First-principles data

Sr₂YNbO₆ (strontium yttrium niobium oxide) [P2₁/c, No. 14]; DFT-r2SCAN; rms displacement along one axis (Nb, 0 K): 3.1 pm; rms displacement along one axis (Nb, 300 K): 5.7 pm
double perovskite Ba₂O₆WZn; DFT-r2SCAN; rms displacement along one axis (O, 0 K): 5.8 pm; rms displacement along one axis (O, 300 K): 8.6 pm; rms displacement along one axis (Zn, 0 K): 4.2 pm; rms displacement along one axis (Zn, 300 K): 7.8 pm; rms displacement along one axis (Ba, 0 K): 3.5 pm; rms displacement along one axis (Ba, 300 K): 7.7 pm